Calculated properties

When Sc3Al5O12 in Ia-3d is calculated with r2SCAN, the ECS flatness is 1, the elongation of the equilibrium crystal shape is 1 and the formation energy of a 5 nm nanoparticle is -3.349 eV/atom.

When Ag4HgGe2S7 in Cc is calculated with r²SCAN+rVV10, the ECS flatness is 1.124.